Computed values

Calculations on TaSi (C2/m) with r2SCAN yield a unit cell volume of 752.6 Å³, a number of formula units Z of 24 and a volume per atom of 15.68 Å³.
Calculations on Li6Nb5SbF36 (P3) with r2SCAN+rVV10 yield a unit cell volume (48 atoms) of 558.7 Å³ and a volume per atom of 11.64 Å³.
With HSE06, we obtain for MgZrIrTl (F-43m) a unit cell volume (16 atoms) of 290.0 Å³.
With BEEF-vdW, we obtain for LaLu5Ru4Ni2 (I4/mmm) a unit cell volume of 463.7 Å³ and a number of atoms in the cell of 24.
With r2SCAN, we obtain for Ni4Be5P (R-3m) a unit cell volume (hexagonal axes, Z = 3) of 269.7 Å³ and a volume per atom of 8.990 Å³.
With r2SCAN+rVV10, we obtain for AgBi2SbO6 (P-1) a unit cell volume of 586.4 Å³ and a number of formula units Z of 4.
Calculations on CuNbO3 (R3c) with r2SCAN yield a unit cell volume (hexagonal axes) of 332.7 Å³ and a number of formula units Z of 6.
Calculations on Na2AgPaTe4 (P2/m) with r2SCAN+rVV10 yield a unit cell volume of 240.2 Å³ and a number of formula units Z of 1.
With r2SCAN+U, we obtain for Ba2Cu4Te4O11Cl4 (P-1) a unit cell volume (50 atoms) of 892.5 Å³.
With r2SCAN, we obtain for HfNi4Cu (F-43m) a unit cell volume (24 atoms) of 292.4 Å³.
Calculations on Ba2PdH4 (I4/mmm) with PBEsol yield a unit cell volume of 234.8 Å³ and a number of formula units Z of 2.
With BLYP, we obtain for HfNb4 (R-3m) a unit cell volume (hexagonal axes) of 293.3 Å³, a number of formula units Z of 3 and a volume per atom of 19.55 Å³.
With r2SCAN+rVV10, we obtain for Y6NiBr10 (P-1) a unit cell volume (17 atoms) of 513.7 Å³.
Calculations on TiVO4 (I-4m2) with PBEsol yield a unit cell volume (Z = 2) of 131.4 Å³ and a volume per atom of 10.95 Å³.
With r2SCAN+D3(BJ), we obtain for w-BN a unit cell volume of 23.41 Å³ and a number of atoms in the cell of 4.
Calculations on Hg3S2Se (I-4m2) with PBEsol yield a unit cell volume of 318.9 Å³ and a number of atoms in the cell of 12.
Calculations on Sn2SiGeO6 (C2/m) with rev-vdW-DF2 yield a unit cell volume of 240.7 Å³, a number of formula units Z of 2 and a volume per atom of 12.04 Å³.
With r2SCAN, we obtain for Lu12Zr10GeSiO42 (Cm) a unit cell volume (132 atoms) of 2017 Å³.
Calculations on LuBeTaO5 (C2/c) with r2SCANh yield a unit cell volume of 354.6 Å³ and a number of formula units Z of 4.
With PET-OMat-S (machine-learned potential), we obtain for BaPbS2 (P21/c) a unit cell volume of 509.8 Å³ and a number of atoms in the cell of 16.
Calculations on Al7As2Sb5 (R3m) with HSE06 yield a unit cell volume (hexagonal axes, 42 atoms) of 1154 Å³.
Calculations on Mo4Pd7Pt (C2) with PBEsol yield a unit cell volume (24 atoms) of 350.0 Å³.
With PET-OMat-S (machine-learned potential), we obtain for body-centered cubic Pb a unit cell volume of 63.18 Å³, a number of atoms in the cell of 2 and a volume per atom of 31.59 Å³.
Calculations on SbTe3 (R3m) with PET-MAD-S 1.6 (machine-learned potential) yield a unit cell volume (hexagonal axes) of 378.3 Å³ and a number of atoms in the cell of 12.